Within r2SCAN+rVV10, Ag3AsSe4 [P-43m] is found to have a unscreened plasma energy of free electrons of 1.61 eV, a lowest plasmon of 14.15 eV, a sunlight absorbed by an opaque piece of 72 %, a daylight through a 10 nm film of 57 % and a mean interband ε2 from 800 to 2500 nm of 8.6.

ZnSrGe [No. 187] was studied in r²SCAN, where its states at the Fermi level per eV per atom of its element (Sr 4d) equals 0.48, its states at the Fermi level per eV per atom of its element (Zn 3d) equals 0.011, its states at the Fermi level per eV per atom of its element (Ge 4s) equals 0.006 and its states at the Fermi level per eV per atom of its element (Ge 4p) equals 0.28.

Mobile electrons in aluminum antimonide (AlSb) [No. 136] was studied in HSE06 + SOC, where its Seebeck coefficient at 600 K (doping 1e+18 per cm³) equals -476 μV/K, its Seebeck coefficient at 600 K (doping 1e+19 per cm³) equals -284 μV/K, its Seebeck coefficient at 600 K (doping 1e+20 per cm³) equals -135 μV/K and its Seebeck coefficient at 600 K (doping 1e+21 per cm³) equals -77 μV/K.

OsRb2BrCl6 [No. 2] was studied in r2SCAN+rVV10, where its net moment equals 0.00 μB/atom.

Within r2SCAN+rVV10, TaUCsS6 [No. 149] is found to have a field gradient Vzz (Ta) of -10.5 ×10²¹ V/m², a field gradient's asymmetry (Ta) of 0.00, a quadrupole coupling size (Ta) of 805 MHz, a highest NQR line (Ta) of 173 MHz, a field gradient Vzz (S) of 2.60 ×10²¹ V/m² and a field gradient's asymmetry (S) of 0.53.

Within r²SCAN, Mg24Sc5 [No. 217] is found to have a states at the Fermi level of 0.60 per eV per atom.

In5CuRh4(310) [No. 83] was studied in r²SCAN, where its adsorption energy of whole H2 in r2SCAN equals -0.44 eV.

Sn2BaI6 [No. 166] was studied in r2SCAN+rVV10, where its nearest neighbours (Sn–I) equals 3.22 Å and its nearest neighbours (Ba–I) equals 3.39 Å.

Tb2BaO4 [No. 62] was studied in r²SCAN (remark: 4f levels left out), where its theoretical band gap equals 3.76 eV.

Within HSE06 + SOC, mobile electrons in Cd3HgO4 [No. 31] is found to have a highest power factor over relaxation time (300 K) of 1.3 ×10¹⁰ W/(m K² s), a highest power factor over relaxation time (600 K) of 3.6 ×10¹⁰ W/(m K² s) and a highest power factor over relaxation time (900 K) of 6.9 ×10¹⁰ W/(m K² s).

Within r2SCAN+rVV10, RhTl2Cl6 [No. 148] is found to have a plasma frequency of 1.57 eV, a rms Fermi velocity of 2.19 ×10⁵ m/s, a resistivity times mean free path of 46.5 ×10⁻¹⁶ Ω m², a lowest plasma frequency of 1.53 eV, a highest plasma frequency of 1.64 eV and a resistivity times mean free path along best axis of 42.8 ×10⁻¹⁶ Ω m².

Within r²SCAN, dysprosium aluminate (DyAlO3) [No. 62] (T = 300 K) is found to have a lattice thermal conductivity of 11 W/(m K), an isotopically pure lattice thermal conductivity of 11 W/(m K), a lattice thermal conductivity in 100 nm grains of 6.2 W/(m K), a lattice thermal diffusivity of 3.8 mm²/s, an isochoric heat capacity of 2.96 MJ/(m³ K) and a heat capacity weighted anharmonic linewidth percent of frequency of 1.5.

Within r²SCAN, ScRbS2 [No. 166] is found to have an energy above hull of 0.0 meV/atom, a cohesive energy of 4.67 eV/atom and a density of 3.32 g/cm³.

Na2FeSnP3O12 [No. 5] was studied in r2SCAN+U, where its net moment equals 0.00 μB/atom.

IrBa [No. 194] was studied in r2SCAN+rVV10, where its net moment equals 0.43 μB/atom.

Pd3Fe [No. 139] was studied in r²SCAN, where its volume equals 14.4 Å³/atom.

A Ti dopant on a Mo site neighboring a S vacancy defect (Ti_Mo–Vac_S) in molybdenite (molybdenum(IV) sulfide) [No. 194] was studied in HSE (remark: shallow levels aren't counted), where its highest stable charge equals 0 e and its lowest stable charge equals -2 e.

Mobile electrons in AgSrAsO4 [No. 63] was studied in HSE06 + SOC, where its highest power factor over relaxation time (300 K) equals 2.6 ×10¹⁰ W/(m K² s), its highest power factor over relaxation time (600 K) equals 7.4 ×10¹⁰ W/(m K² s) and its highest power factor over relaxation time (900 K) equals 13 ×10¹⁰ W/(m K² s).

Within r²SCAN, Al4Ga3AuLa2 [No. 115] is found to have a plasma frequency of 2.82 eV, a rms Fermi velocity of 5.02 ×10⁵ m/s, a resistivity times mean free path of 37.3 ×10⁻¹⁶ Ω m², a lowest plasma frequency of 1.61 eV, a highest plasma frequency of 3.26 eV and a resistivity times mean free path along best axis of 29.2 ×10⁻¹⁶ Ω m².

Within r²SCAN, Al5Ir2Ca [No. 71] is found to have a states at the Fermi level of 0.42 per eV per atom.

GaZn11Sc [No. 12] was studied in r²SCAN, where its field gradient Vzz (Sc) equals 0.70 ×10²¹ V/m², its field gradient's asymmetry (Sc) equals 0.31, its quadrupole coupling size (Sc) equals 3.71 MHz, its highest NQR line (Sc) equals 0.788 MHz, its field gradient Vzz (Ga) equals -1.65 ×10²¹ V/m² and its field gradient's asymmetry (Ga) equals 0.16.

antiperovskite AlY3C was studied in r2SCAN, quasi-harmonic to first order, where its mean linear thermal expansion at 300 K by r2SCAN equals 7.51 10⁻⁶/K, its mean linear thermal expansion from 300 to 1000 K by r2SCAN equals 8.1 10⁻⁶/K, its mean Grüneisen parameter at 300 K by r2SCAN equals 1.15 and its thermal pressure coefficient at 300 K by r2SCAN equals 1.85 MPa/K.

PtRuMn6 [No. 123] was studied in r2SCAN + SOC, where its magnetic anisotropy constant equals 5.22 MJ/m³, its magnetic anisotropy energy equals 0.61 meV per magnetic atom, its magnetic anisotropy field equals 17 T, its magnetic hardness parameter equals 3.30, its bound on the energy product equals 120 kJ/m³ and its spin magnetisation equals 0.78 T.

VCrGaO6 [No. 102] was studied in HSE, where its theoretical least direct gap equals 1.50 eV.

zirconium monosulfide (ZrS) [No. 129] was studied in r²SCAN, where its electrons per atom (filled shells, Zr 4d) equals 3.2, its band centre from the Fermi level (filled shells, Zr 4d) equals -3.36 eV, its electrons per atom (filled shells, S 3p) equals 4.5 and its band centre from the Fermi level (filled shells, S 3p) equals -5.59 eV.

C14 Mg2Er was studied in r²SCAN, where its absorption of a small sphere in water (400 to 700 nm) equals 23 μm²/μm³ and its absorption of a small sphere in water (700 to 1350 nm) equals 5.3 μm²/μm³.

Within r²SCAN, Sc2TaNbGe2 [P-4m2] is found to have an interband ε2 (0.5 eV) of 36, an interband ε2 (0.75 eV) of 22, an interband ε2 (1 eV) of 18, an interband ε2 (1.25 eV) of 20, an interband ε2 (1.5 eV) of 23 and an interband ε2 (2 eV) of 20.

Within r²SCAN, Zn2La5Te [No. 140] is found to have a net spin moment (with spin-orbit coupling) of 0.08 μB per formula unit.

The (0001) surface of HgGa2S2 [R-3m] was studied in r2SCAN+rVV10, where its surface semilocal electron affinity equals 4.12 eV and its surface semilocal ionisation energy equals 5.57 eV.

InGaAl5P7 [R3m] (+2% biaxial strain in the (0001) plane) was studied in GGA-PBEsol, where its hole mass (harmonic mean over directions) equals 0.385 m_e, its energy relative to the unstrained cell equals 9.082 meV/atom and its mean in-plane stress, positive in tension equals 3.363 GPa.

Within HSE, ZnRuNiGe [No. 216] is found to have a theoretical band gap of 0.00 eV.

Pd2BaGe2 [No. 63] was studied in r²SCAN, where its mean Bader basin volume (Ba) equals 28.3 Å³, its mean Bader basin volume (Pd) equals 21.3 Å³ and its mean Bader basin volume (Ge) equals 22.8 Å³.